Simulation summary

r2SCAN with spin–orbit coupling predicts that holes in Sr₂TiSnO₆ [#12] has a (S²σ/τ)_max at T = 300 K of 25 ×10¹⁰ W/(m K² s), a (S²σ/τ)_max at T = 600 K of 51 ×10¹⁰ W/(m K² s) and a (S²σ/τ)_max at T = 900 K of 63 ×10¹⁰ W/(m K² s). HSE06 with spin–orbit coupling predicts that conduction electrons in ZrS₂ [#186] has a (S²σ/τ)_max at T = 300 K of 39 ×10¹⁰ W/(m K² s), a (S²σ/τ)_max at T = 600 K of 82 ×10¹⁰ W/(m K² s) and a (S²σ/τ)_max at T = 900 K of 120 ×10¹⁰ W/(m K² s). HSE06 with spin–orbit coupling gives electrons in PdGeS [Pca21] a (S²σ/τ)_max at T = 300 K of 6.5 ×10¹⁰ W/(m K² s), a (S²σ/τ)_max at T = 600 K of 23 ×10¹⁰ W/(m K² s) and a (S²σ/τ)_max at T = 900 K of 47 ×10¹⁰ W/(m K² s). HSE06 with spin–orbit coupling gives holes in ordered Sn₀.₈Ge₀.₂Se [#79] a (S²σ/τ)_max at T = 300 K of 20 ×10¹⁰ W/(m K² s), a (S²σ/τ)_max at T = 600 K of 61 ×10¹⁰ W/(m K² s) and a (S²σ/τ)_max at T = 900 K of 100 ×10¹⁰ W/(m K² s).